Computed values

Task: estimate the rev-vdW-DF2 result for TlZnI3 (space group C2/m).
Answer: conventional cell volume (20 atoms) 767.6 Å³ and volume per atom 38.38 Å³

Task: estimate the PET-OMat-S (machine-learned potential) result for NaYSSe (space group R3m).
Answer: unit cell volume (hexagonal axes, Z = 3) 293.4 Å³ and volume per atom 24.45 Å³

Q: What does r²SCAN+rVV10 give for CrVF6 (space group R-3)?
A: The cell volume (hexagonal axes) is 276.7 Å³, the number of formula units Z is 3 and the volume per atom is 11.53 Å³.

Task: estimate the SevenNet-l3i5 (machine-learned potential) result for WRe (space group Pm-3m).
Answer: conventional cell volume 31.01 Å³ and number of formula units Z 1

Task: estimate the r2SCAN meta-GGA result for L12 Pt3In.
Answer: cell volume (Z = 1) 64.91 Å³ and volume per atom 16.23 Å³

Task: estimate the DFT (PBEsol) result for In3GaPAs3 (space group P3m1).
Answer: cell volume 209.1 Å³ and number of formula units Z 1

Q: What does r2SCAN meta-GGA give for K2CdPt2O6 (space group C2/m)?
A: The volume of the unit cell (22 atoms) is 322.1 Å³.

Task: estimate the DFT (PBEsol) result for Cd2SeS (space group Cmmm).
Answer: unit cell volume 444.0 Å³ and number of formula units Z 4

Task: estimate the HSE06 hybrid DFT result for FeAu2Sb (space group I4/mmm) (remark: not the ground state; doubtful).
Answer: cell volume (Z = 2) 149.1 Å³

Q: What does r²SCAN+rVV10 give for KIn4Cl5 (space group I-4)?
A: The cell volume is 577.8 Å³, the number of atoms in the cell is 20 and the volume per atom is 28.89 Å³.

Q: What does r²SCAN+rVV10 give for K3Tm2BiSe6 (space group C2/m)?
A: The unit cell volume (24 atoms) is 682.1 Å³ and the volume per atom is 28.42 Å³.

Q: What does r2SCAN meta-GGA give for Li3Cd3Sn (space group P63/m)?
A: The conventional cell volume is 272.6 Å³, the number of formula units Z is 2 and the volume per atom is 19.47 Å³.

Task: estimate the SevenNet-l3i5 (machine-learned potential) result for BC8 Sn.
Answer: conventional cell volume 519.7 Å³ and number of atoms in the cell 16

Q: What does r2SCAN meta-GGA give for NiMoN2 (space group P63/mmc)?
A: The cell volume V is 75.28 Å³, the number of atoms in the cell is 8 and the volume per atom is 9.410 Å³.

Task: estimate the EAM (force field) result for Mo3Al (space group Pm-3m).
Answer: cell volume V 69.71 Å³ and number of formula units Z 1

Task: estimate the HSE06 hybrid DFT result for MgHfIrGa (space group F-43m).
Answer: unit cell volume (Z = 4) 267.2 Å³

Q: What does DFT (PBE) give for ordered Cd0.5Hg0.5S0.5Se0.5 (space group R3m)?
A: The cell volume V (hexagonal axes, 12 atoms) is 340.9 Å³.

Task: estimate the GFN1-xTB (tight binding) result for HgCu8 (space group I4/mmm).
Answer: volume of the conventional unit cell (18 atoms) 267.8 Å³ and volume per atom 14.88 Å³

Task: estimate the PBE+D3(BJ) result for WMoS2Se2 (space group P-6m2).
Answer: unit cell volume 110.8 Å³ and number of formula units Z 1

Task: estimate the r²SCAN+U result for Ni3B7O13Cl (space group F-43c).
Answer: conventional cell volume 1722 Å³ and number of formula units Z 8

Task: estimate the PET-OMat-S+D3(BJ) (machine-learned potential) result for GeSiO4 (space group Cmmm).
Answer: conventional cell volume 104.6 Å³ and number of formula units Z 2

Task: estimate the r2SCAN meta-GGA result for ThAuSi (space group P-6m2).
Answer: cell volume (Z = 1) 66.84 Å³

Task: estimate the DFT (PBEsol) result for SrC2 (space group Pa-3).
Answer: volume of the conventional unit cell (12 atoms) 226.7 Å³ and volume per atom 18.89 Å³

Q: What does r2SCAN meta-GGA give for ZrMn4Si2 (space group P42/mnm)?
A: The unit cell volume is 198.5 Å³, the number of formula units Z is 2 and the volume per atom is 14.18 Å³.

Task: estimate the DFT (PBE) result for SnO2 (space group Cc).
Answer: unit cell volume 556.2 Å³, number of formula units Z 8 and volume per atom 23.17 Å³

Task: estimate the r2SCAN meta-GGA result for CuNi3In4 (space group Im-3m).
Answer: conventional cell volume (16 atoms) 246.6 Å³

Task: estimate the r²SCAN+rVV10 result for TlSbSe2 (space group C2/c).
Answer: cell volume 475.2 Å³ and number of atoms in the cell 16

Task: estimate the HSE06 hybrid DFT result for ordered Rb2Se0.5Te0.5 (space group R-3m).
Answer: volume of the unit cell (hexagonal axes, 18 atoms) 861.9 Å³

Task: estimate the rev-vdW-DF2 result for CaPd2As4 (space group I4/mmm).
Answer: unit cell volume (Z = 2) 328.7 Å³

Task: estimate the DFT (PBE) result for RhAl3 (space group P4/mmm).
Answer: unit-cell volume 61.32 Å³ and number of atoms in the cell 4

Task: estimate the DFT (PBE) result for rutile-type SiO2.
Answer: cell volume V 48.28 Å³, number of formula units Z 2 and volume per atom 8.047 Å³

Task: estimate the DFT-LDA result for Cs3HF2 (space group P-3m1).
Answer: unit-cell volume 153.8 Å³, number of atoms in the cell 6 and volume per atom 25.64 Å³